Calculated properties

| Crystal | Symmetry | Case | Theory | Result |
|---|---|---|---|---|
| trigonal KIrS2 | P-3m1 | - | PET-OMat-S (machine-learned potential) | elastic constant C44 28.36 GPa; Poisson's ratio (Hill average) 0.258; longitudinal speed of sound in a polycrystal 4.549 km/s; transverse speed of sound in a polycrystal 2.598 km/s; elastic Debye temperature 312.7 K |
| La3ZnIn2 | P4/mmm | - | PET-MAD-S 1.6 (machine-learned potential) | elastic constant C44 25.89 GPa; Poisson's ratio (Hill average) 0.354; longitudinal speed of sound in a polycrystal 2.943 km/s; transverse speed of sound in a polycrystal 1.400 km/s; elastic Debye temperature 153.0 K |
| tetragonal MgGa2Se4 (magnesium gallium selenide) | P-42m | - | HSE06 hybrid DFT | elastic constant C44 24.81 GPa; Poisson's ratio (Hill average) 0.266; longitudinal speed of sound in a polycrystal 3.949 km/s; transverse speed of sound in a polycrystal 2.229 km/s; elastic Debye temperature 251.0 K |
| InScO3 | R3m | - | SevenNet-l3i5+D3(BJ) (machine-learned potential) | elastic constant C44 52.82 GPa; Poisson's ratio (Hill average) 0.338; longitudinal speed of sound in a polycrystal 6.507 km/s; transverse speed of sound in a polycrystal 3.223 km/s; elastic Debye temperature 457.7 K |
| hexagonal La3IrNi2Sn3 | P-62m | - | MACE-MPA-0 (machine-learned potential) | elastic constant C44 53.76 GPa; Poisson's ratio (Hill average) 0.296; longitudinal speed of sound in a polycrystal 3.861 km/s; transverse speed of sound in a polycrystal 2.079 km/s; elastic Debye temperature 243.8 K |
| tetragonal Mg2ZrRh4Ge | P4/mmm | - | SevenNet-0 (machine-learned potential) | elastic constant C44 49.56 GPa; Poisson's ratio (Hill average) 0.380; longitudinal speed of sound in a polycrystal 5.076 km/s; transverse speed of sound in a polycrystal 2.235 km/s; elastic Debye temperature 301.1 K |
| trigonal LaNiO6Br | P312 | in the LaNiO6I lattice | HISS | elastic constant C44 47.60 GPa; largest spin moment on one atom 1.771 μB; Poisson's ratio (Hill average) 0.285; longitudinal speed of sound in a polycrystal 5.911 km/s; transverse speed of sound in a polycrystal 3.242 km/s; elastic Debye temperature 454.6 K |
| rhombohedral Ta3Ti2V2C7 | R-3m | - | PET-OMAD-S (machine-learned potential) | elastic constant C44 201.0 GPa; Poisson's ratio (Hill average) 0.246 |
| tetragonal Hf2InAl | P4/mmm | - | PET-OMAD-S (machine-learned potential) | elastic constant C44 77.76 GPa; Poisson's ratio (Hill average) 0.273; longitudinal speed of sound in a polycrystal 4.163 km/s; transverse speed of sound in a polycrystal 2.325 km/s; elastic Debye temperature 285.6 K |
| RbRhSe2 | R-3m | - | PET-OMat-S (machine-learned potential) | elastic constant C44 24.49 GPa; Poisson's ratio (Hill average) 0.270; longitudinal speed of sound in a polycrystal 3.827 km/s; transverse speed of sound in a polycrystal 2.147 km/s; elastic Debye temperature 244.4 K |
| La2PtZnSi2 | P-6m2 | - | PET-OMAD-S (machine-learned potential) | elastic constant C44 39.84 GPa; Poisson's ratio (Hill average) 0.289; longitudinal speed of sound in a polycrystal 4.255 km/s; transverse speed of sound in a polycrystal 2.317 km/s; elastic Debye temperature 275.7 K |
| MgBe3Te4 | P-43m | - | GGA-PBEsol | elastic constant C44 32.23 GPa; Poisson's ratio (Hill average) 0.285; longitudinal speed of sound in a polycrystal 4.323 km/s; transverse speed of sound in a polycrystal 2.369 km/s; elastic Debye temperature 269.7 K |
| tetragonal ScSb2O4Cl | P4/mmm | in the LuSb2O4Cl lattice | SevenNet-l3i5 (machine-learned potential) | elastic constant C44 14.04 GPa; Poisson's ratio (Hill average) 0.293; longitudinal speed of sound in a polycrystal 4.772 km/s; transverse speed of sound in a polycrystal 2.583 km/s; elastic Debye temperature 343.3 K |
| cubic ZrOs2Sn | Fm-3m | - | r2SCAN meta-GGA | elastic constant C44 126.3 GPa; Poisson's ratio (Hill average) 0.281; longitudinal speed of sound in a polycrystal 5.243 km/s; transverse speed of sound in a polycrystal 2.895 km/s; elastic Debye temperature 373.7 K |
| Sr3Li2Zn2Sb4 | P-3m1 | - | MACE-MPA-0 (machine-learned potential) | elastic constant C44 21.64 GPa; Poisson's ratio (Hill average) 0.252; longitudinal speed of sound in a polycrystal 3.822 km/s; transverse speed of sound in a polycrystal 2.202 km/s; elastic Debye temperature 239.8 K |
| tetragonal Sc5Fe4Cu | P4/mmm | - | PET-OMat-S (machine-learned potential) | elastic constant C44 35.21 GPa; Poisson's ratio (Hill average) 0.309; longitudinal speed of sound in a polycrystal 4.899 km/s; transverse speed of sound in a polycrystal 2.576 km/s; elastic Debye temperature 343.1 K |